r2SCAN+rVV10 gives In4SnSb2Se (No. 121) a volume of 34 A^3/atom.

r2SCAN with HSE06 band edges predicts that substitutional oxygen on the arsenic site (O(As)) in BeSiAsP (No. 24) has an E_ZPL (hole capture, initial charge 0) of 0.99 eV and a classical energy barrier for hole capture by multiphonon emission at charge 0 of 0.01 eV.

SevenNet-l3i5 (machine-learned potential) predicts that TaW5 (No. 65) has a volume of 16 A^3/atom.

r2SCAN+rVV10 predicts that the NiAl(110)/1L arsenene contact (remark: the sheet didn't stay whole) has a work per unit area to rigidly separate the interface of 1.357 J m-2, an interfacial spacing of 2.338 Å, a work function Φ of the contact of 4.905 eV and a vacuum level change (sheet-covered minus bare surface) of -0.643 eV.

r2SCAN meta-GGA gives Ba2Ga3Sn (No. 25) an EFG V_zz (Sn) of -7.00 ×10²¹ V/m² and a Sn-site field-gradient asymmetry parameter of 0.16.

Experimentally, SnS2 (P-3m1) has a surface electron affinity of 4.16 eV (single crystal, 300 K, slight surface contamination, possible band bending, XPS and IPES). HSE06 hybrid DFT predicts that the (100) surface of SnS2 (Fd-3m) (ending in SnS2 over SnS2, from the bulk band edges) has a surface electron affinity χ of 5.0 eV.

r2SCAN+U gives AgCoRuF6 (No. 163) an energy separation to the next valence band of the same spin of 0.00 eV.

DFT (PBEsol) gives Mg2ZnGeO4 (No. 12) a ΔE_f of -1.9 eV atom⁻¹.